Calculated properties

Task: estimate the PBE+U result for rhombohedral LaNi2BO6 (space group R32) (remark: another spin order may be lower).
Answer: net magnetic moment 2.00 μB/formula unit

Q: What does r²SCAN give for hexagonal W2Mo2C3 (space group P6_3/mmc)?
A: The net magnetic moment is 0.00 μB/formula unit.

Task: estimate the r2SCAN+rVV10 result for rhombohedral Rb2SrMn4P4 (space group R-3m).
Answer: net magnetic moment 0.00 μB/formula unit

Q: What does r²SCAN give for monoclinic In5As4P (space group Cm)?
A: The net magnetic moment is 0.00 μB/formula unit.

Q: What does r2SCAN+rVV10 give for trigonal Na2PtBr6 (space group P-3)?
A: The net magnetic moment is 0.00 μB/formula unit.

Task: estimate the HSE result for hexagonal DyCuSn (space group P6_3mc) (remark: other calculations of this phase find no net moment).
Answer: net magnetic moment 5.05 μB/formula unit

Q: What does r2SCAN+rVV10 give for orthorhombic K2MoSe4 (space group Pnma)?
A: The net magnetic moment is 0.00 μB/formula unit.

Task: estimate the GGA-PBE result for CoAl (space group R-3m) (remark: another spin order may be lower).
Answer: net magnetic moment 1.34 μB/formula unit

Q: What does r2SCAN+U give for Cu3Mo2O8(OH)2 (space group P-1) (remark: the magnetic order is undecided)?
A: The net magnetic moment is 3.00 μB/formula unit.

Task: estimate the HSE result for post-perovskite Fe2O3 (space group Cmcm) (remark: other calculations of this phase find no net moment).
Answer: net magnetic moment 10.00 μB/formula unit

Task: estimate the r²SCAN result for monoclinic Ca2RuTcO6 (space group P2_1/c).
Answer: net magnetic moment 0.00 μB/formula unit

Q: What does r²SCAN give for tetragonal BaSr2Ca4Hg (space group P4/mmm)?
A: The net magnetic moment is 0.00 μB/formula unit.

Q: What does HSEsol give for triclinic Be2GeSi7O18 (space group P1)?
A: The net magnetic moment is 0.00 μB/formula unit.

Task: estimate the r²SCAN result for Hf3Si3As2Te (space group C2/m).
Answer: net magnetic moment 0.00 μB/formula unit

Task: estimate the HSE result for tetragonal RbZn4As3 (space group P4/mmm).
Answer: net magnetic moment 0.00 μB/formula unit

Q: What does r²SCAN give for tetragonal LiTaTeO6 (space group P4_2nm)?
A: The net magnetic moment is 0.00 μB/formula unit.